Simulation summary

| formula | space group | theory | ΔH$_{f}$ [eV atom⁻¹] |
|---|---|---|---|
| TiMo$_{3}$SSe$_{7}$ | No. 6 | vdW-DF2 | -0.68 |